First-principles data

formula, symmetry, case, functional, remark, result, experimental value
W3TiN4, No. 221, -, r2SCAN meta-GGA, -, 400–700 nm absorption cross section per volume of a sphere in water in the small-particle limit 9.0 μm²/μm³; 700–1350 nm absorption cross section per volume of a sphere in water in the small-particle limit 0.77 μm²/μm³, -
AlIn2P2As, No. 8, pressurized to 1.5 GPa, r2SCAN meta-GGA, without LO-TO splitting, highest optical phonon frequency at Γ 417 cm⁻¹, -
Y2SrF8, No. 5, -, HSE06 hybrid DFT, -, calculated minimum direct band gap 8.94 eV; calculated fundamental gap including spin–orbit effects 8.94 eV, -
TaAgK2S4, No. 70, holes, r2SCAN + SOC, -, thermopower S with 1e+18 carriers/cm³ at 600 K 707 μV/K; thermopower S with 1e+19 carriers/cm³ at 600 K 509 μV/K; thermopower S with 1e+20 carriers/cm³ at 600 K 314 μV/K; thermopower S with 1e+21 carriers/cm³ at 600 K 141 μV/K, -
LuBaP2O8, No. 164, (0001) in-plane biaxial strain of +2%, HSE03+SOC, -, calculated VBM–CBM gap 0.00 eV, -
B7P2As3Sb2, No. 160, -, r2SCAN meta-GGA, without LO-TO splitting, highest optical phonon frequency at Γ 764 cm⁻¹, -
Nb2Ba6O11, No. 1, -, r2SCAN meta-GGA, -, maximum polar-mode LO frequency ωLO 756 cm⁻¹, -
GaZnRuIr, No. 216, (110) in-plane biaxial strain of -2%, CHGNet 0.3.0 (machine-learned potential), -, V/N 13.8 Å3/atom, -
CuRuLa3, No. 12, -, r2SCAN meta-GGA, -, imaginary dielectric function ε2 (interband only) at 0.5 eV 71; imaginary dielectric function ε2 (interband only) at 0.75 eV 51; imaginary dielectric function ε2 (interband only) at 1 eV 42; imaginary dielectric function ε2 (interband only) at 1.25 eV 38; imaginary dielectric function ε2 (interband only) at 1.5 eV 31; imaginary dielectric function ε2 (interband only) at 2 eV 24, -
SnSrSe3, No. 62, for T = 300 K, r2SCAN+rVV10, -, ω at 50% κph accumulation (100 nm grains) 52 cm⁻¹; ω at 90% κph accumulation (100 nm grains) 129 cm⁻¹, -
Al2GeTe4, No. 82, electrons, HSE06 + SOC, -, peak relaxation-time-normalized power factor at 300 K 6.6 ×10¹⁰ W/(m K² s); peak relaxation-time-normalized power factor at 600 K 23 ×10¹⁰ W/(m K² s); peak relaxation-time-normalized power factor at 900 K 43 ×10¹⁰ W/(m K² s), -
Sr3Pd2As4, C2/m, -, r2SCAN meta-GGA, -, "plasma energy 3.09 eV; root mean square (RMS) electron velocity on the Fermi surface 4.55 ×10⁵ m/s; product of electrical resistivity ρ and carrier mean free path λ 26.8 ×10⁻¹⁶ Ω m²; smallest principal plasma frequency 1.67 eV; ωp,max 4.13 eV; ρλ product along the best axis 17.4 ×10⁻¹⁶ Ω m²", -
ScMnF7, No. 4, -, r2SCAN+U and HSE06, -, total (electronic + ionic) dielectric constant 9.7, -
Sn2Pt3Rh3, No. 47, -, r2SCAN meta-GGA, -, "real part ε1 of the complex permittivity for 633 nm light -1.6; optical dielectric constant (imaginary part, 633 nm) 40", -
OsCsF6, No. 166, -, DFT (PBEsol), -, V/N 18.5 Å3/atom, -
Al2Pd9Cr, No. 123, -, r2SCAN meta-GGA, -, Cr 3d contribution to N(EF) in states per eV per Cr atom 1.00; Pd 4d contribution to N(EF) in states per eV per Pd atom 0.75; Al 3p contribution to N(EF) in states per eV per Al atom 0.12, -
Ga9CoCe2Ge2, No. 129, -, r2SCAN meta-GGA, -, ⟨q_Bader⟩(Ce) 1.37 e; ⟨q_Bader⟩(Co) -0.54 e; ⟨q_Bader⟩(Ga) -0.06 e; ⟨q_Bader⟩(Ge) -0.81 e, -
NiPd2CoSi4, No. 6, -, WC, -, calculated VBM–CBM gap 0.00 eV, -
TmCo6Ge6, P6/mmm, -, r2SCAN meta-GGA, -, "plasma energy 2.26 eV; root mean square (RMS) electron velocity on the Fermi surface 3.42 ×10⁵ m/s; product of electrical resistivity ρ and carrier mean free path λ 35.1 ×10⁻¹⁶ Ω m²; smallest principal plasma frequency 1.73 eV; ωp,max 3.06 eV; ρλ product along the best axis 20.1 ×10⁻¹⁶ Ω m²", -
CuPt9Rh2, No. 123, -, r2SCAN meta-GGA, -, density of electronic states at εF 1.33 per eV per atom, -
Hf4NiGa, P4/mcc, -, r2SCAN meta-GGA, -, formation energy -0.38 eV per atom, -
2H-MoSe2, -, holes, HSE06 + SOC, -, peak thermoelectric power factor per relaxation time at 300 K for a thermopower magnitude of 100 μV/K or more 4.4 ×10¹⁰ W/(m K² s); peak thermoelectric power factor per relaxation time at 600 K for a thermopower magnitude of 100 μV/K or more 21 ×10¹⁰ W/(m K² s), -
PtCuCl4, No. 15, -, r2SCAN+U+rVV10, -, V/N 23.1 Å3/atom, -
tvalchrelidzeite (Hg3SbAsS3), -, -, r2SCAN+rVV10, -, E_above_hull 0.0 meV/atom; cohesive energy of the solid 2.37 eV per atom; calculated density 7.38 g cm⁻³; heat of formation with spin-orbit effects included -0.209 eV per atom, "Hg3SbAsS3 (tvalchrelidzeite, P21): density = 7.505 g/cm³ (X-ray density)"